Calculated properties

| crystal | space group | functional | result |
|---|---|---|---|
| TiVAl | C2/m, #12 | r2SCAN meta-GGA | Ti-3d N(E$_{F}$) per eV per Ti atom 0.61; V-3d N(E$_{F}$) per eV per V atom 0.57; Al-3p N(E$_{F}$) per eV per Al atom 0.17 |
| C15 Laves phase BaPd2 | Fd-3m | r2SCAN meta-GGA | Ba-5d N(E$_{F}$) per eV per Ba atom 0.23; Pd-4d N(E$_{F}$) per eV per Pd atom 0.063 |